{"formula": "PdPt3GeSi3", "sg": "#6", "xc": "SCAN", "unit cell volume [Å³]": 119.9, "number of atoms in the cell": 8}
{"formula": "γ-TiAl", "sg": "P4/mmm", "xc": "r²SCAN", "volume of the conventional unit cell (Z = 1) [Å³]": 32.11, "volume per atom [Å³]": 16.06}
{"formula": "Zr2ReTc3 intermetallic", "sg": "#63", "xc": "r²SCAN", "unit cell volume (24 atoms) [Å³]": 410.6}
{"formula": "FeSb2", "sg": "Pnnm", "xc": "PET-OMat-S (machine-learned potential)", "unit cell volume (6 atoms) [Å³]": 122.6, "volume per atom [Å³]": 20.44}
{"formula": "Li2CuScN2 (lithium copper scandium nitride)", "sg": "#166", "xc": "PBEsol", "unit cell volume (hexagonal axes) [Å³]": 182.5, "number of atoms in the cell": 18, "volume per atom [Å³]": 10.14}
{"formula": "TiAlCu2 intermetallic", "sg": "#129", "xc": "LDA", "cell volume (Z = 2) [Å³]": 103.0, "volume per atom [Å³]": 12.87}
{"formula": "Sr3RuSb3 (strontium ruthenium antimonide)", "sg": "#1", "xc": "r2SCAN+rVV10", "cell volume V [Å³]": 1747, "number of atoms in the cell": 56, "volume per atom [Å³]": 31.19}
{"formula": "NaNd2FeO6 (sodium neodymium iron oxide)", "sg": "#8", "xc": "r2SCAN+U", "unit cell volume [Å³]": 608.4, "number of formula units Z": 4}